DFT results

Crystal; Symmetry; System; Method; Remark; Result
Li2Cu; P4/mmm; -; r2SCAN+SOC; -; density of states within about 0.2 eV of the Fermi energy 0.332 states/eV per atom
Zr₃V₂Zn; No. 123; on the lattice of Zr3Ti2Zn; LDA (VWN); -; density of states within about 0.2 eV of the Fermi energy 1.727 states/eV per atom
Sc₂Pt₆B; No. 225; -; WC; doubtful: the average over energy may be far from the value at the Fermi level itself, and can even change the other way; density of states within about 0.2 eV of the Fermi energy 0.717 states/eV per atom
ScZr₂MgN; No. 123; +0.8% biaxial strain in the (001) plane; rSCAN; -; "density of states within about 0.2 eV of the Fermi energy 0.451 states/eV per atom; E_strained − E_unstrained 1.957 meV atom⁻¹; mean in-plane stress σ∥ (positive = tensile) 2.171 GPa"
LaGa₃; No. 59; -; SOGGA; -; density of states within about 0.2 eV of the Fermi energy 0.271 states/eV per atom
BaAgCu; No. 187; -; DFT-PBEsol; -; "density of states within about 0.2 eV of the Fermi energy 0.450 states/eV per atom; mean magnitude of the group velocity on the Fermi surface 5.233 10⁵ m/s; Drude plasma energy ħω_p averaged over directions 4.091 eV; basal-plane Drude plasma energy ħω_p 4.381 eV; intraband plasma frequency ωp (E ∥ c) 3.440 eV; ρ0λ averaged over transport directions 20.20 10⁻¹⁶ Ω m²"
Au3AgCu2; P4/mmm; on the lattice of Pd3AgCu2; r2SCAN+SOC; -; density of states within about 0.2 eV of the Fermi energy 0.254 states/eV per atom
Ni2Ge; P63/mmc; -1% biaxial strain in the (11-20) plane; DFT (r2SCAN); -; "density of states within about 0.2 eV of the Fermi energy 0.574 states/eV per atom; E_strained − E_unstrained 1.832 meV atom⁻¹; mean in-plane stress σ∥ (positive = tensile) -2.687 GPa"